Simulation summary

Crystal  Space group  Theory  Result
Rb3Ni2ZnF9  P4/mmm  PBE+U  unit cell volume (Z = 1) 214.7 Å³
Zr5Ta3Co2Ni2  Cm  MACE-MPA-0 (machine-learned potential)  unit cell volume 415.5 Å³; number of formula units Z 2; volume per atom 17.31 Å³
L12 Fe₃Au  -  DFT (PBE)  volume of the unit cell 54.23 Å³; number of formula units Z 1; volume per atom 13.56 Å³
wurtzite indium antimonide  -  PBE+D3(BJ)  unit-cell volume (4 atoms) 141.6 Å³; volume per atom 35.39 Å³
Zr₃CoSi₃ (zirconium cobalt silicide)  C2/m, no. 12  r2SCAN meta-GGA  cell volume V (Z = 4) 461.2 Å³; volume per atom 16.47 Å³
BiCrBr6  C2  r2SCAN+U+rVV10  volume of the unit cell 498.9 Å³; number of formula units Z 2; volume per atom 31.18 Å³
Ba₂SnTiO₆ (barium tin titanium oxide)  Fm3̄m, no. 225  r2SCAN+rVV10  unit-cell volume 531.3 Å³; number of atoms in the cell 40; volume per atom 13.28 Å³
SbH₄Br  P4/nmm, no. 129  vdW-DF-C09  cell volume 171.9 Å³; number of atoms in the cell 12